Formula & Symmetry & Method & Result \\
\hline
BaRh2As & R-3m & r²SCAN+rVV10 & unit cell volume (hexagonal axes, Z = 3) 263.0 Å³ \\
MgCaBa$_3$ & Cmcm & PET-MAD-S 1.6 (machine-learned potential) & unit cell volume 1003 Å³; number of atoms in the cell 20; volume per atom 50.16 Å³ \\
MnZn$_3$S$_4$ & P3m1 & DFT-HSE06 & unit cell volume 164.5 Å³; number of atoms in the cell 8; volume per atom 20.56 Å³ \\
moschelite (HgI) & - & rev-vdW-DF2 & unit cell volume (8 atoms) 284.0 Å³; volume per atom 35.50 Å³ \\
Zr$_5$Hg$_2$N$_4$ & R$\bar{3}$m & DFT-r2SCAN & unit cell volume (hexagonal axes) 487.7 Å³; number of atoms in the cell 33; volume per atom 14.78 Å³ \\
HgCsF & Pnma & DFT-r2SCAN & unit cell volume 364.2 Å³; number of atoms in the cell 12 \\
SnTi$_3$O$_7$ & P2$_1$/m & DFT-r2SCAN & unit cell volume (22 atoms) 264.0 Å³ \\
Al$_3$GaN$_3$Sb & Cm & PET-MAD-S 1.6 (machine-learned potential) & unit cell volume 255.2 Å³; number of formula units Z 2 \\
Ca6PtO8 & Fm-3m & PET-OMat-S (machine-learned potential) & unit cell volume (Z = 4) 866.2 Å³ \\
AuFeLa$_2$C & P4/mmm & DFT-r2SCAN & unit cell volume 108.5 Å³; number of atoms in the cell 5; volume per atom 21.69 Å³ \\
Ga$_2$Ni$_4$YLa & P$\bar{6}$m2 & DFT-HSE06 & unit cell volume (Z = 1) 137.5 Å³ \\
SbF$_3$ & Ama2 & vdW-DF-cx & unit cell volume 262.9 Å³; number of atoms in the cell 16 \\